First-principles data

| Crystal | Symmetry | Theory | Remark | Net magnetic moment [μB/formula unit] |
|---|---|---|---|---|
| NiOF3 | C2/m, No. 12 | rVV10 | another spin order may be lower | 2.00 |